Computed values

Calculations on MgInSn (P2/m) with r2SCAN yield a reflectivity for light of wavelength 450 nm of 77 %, a reflectivity for light of wavelength 550 nm of 87 %, a reflectivity for light of wavelength 633 nm of 88 % and a reflectivity for light of wavelength 650 nm of 88 %.
With r²SCAN+rVV10, we obtain for ordered W0.5Mo0.5Se2 (#187) an electron density-of-states effective mass of 2.9 m₀, a NC (300 K) of 1.2e+20 cm^-3, a gap to the next-higher conduction band of 0.35 eV, a valence-band hole effective mass of 0.94 m₀, a hole DOS mass mdh of 0.93 m₀ and an effective valence band density of states (300 K) of 2.3e+19 cm^-3.
With r2SCAN, we obtain for Fe3N2 (#139) (collinear AFM, moments changing sign from one (110) plane to the next) a DOS near EF (about ±0.4 eV) of 0.528 states/eV per atom, a maximum site-projected spin moment of 3.099 μ_B and a relative energy vs. the run started from ferromagnetic order of 36.37 meV per Fe atom.
With r²SCAN+SOC, we obtain for Fr2AuSbCl6 (Fm-3m) a r2SCAN+SOC band gap of 0.28 eV.
Calculations on CrRuRh2 (#139) with r2SCAN yield a plasma energy of 5.38 eV, a r.m.s. Fermi speed of 4.87 ×10⁵ m/s, a figure of merit ρ0λ of 8.67 ×10⁻¹⁶ Ω m², a smallest intraband plasma frequency of 4.09 eV, a plasma frequency along the direction where it is highest of 5.92 eV and a ρ × λ (best axis) of 7.06 ×10⁻¹⁶ Ω m².
Calculations on Rh3PtGe4(011) (#6) (top layer 2 Ge, then 2 Rh) with r2SCAN yield a work function of 4.45 eV.
Calculations on Hf2Pd3Hg (#99) with r2SCAN yield an interband part of Im ε(ω) at a photon energy of 3 eV of 15 and an interband part of Im ε(ω) at a photon energy of 5 eV of 13.
With r2SCAN, we obtain for SrBe2N2 (#140) a magnetization M of 0.00 Bohr magnetons per atom.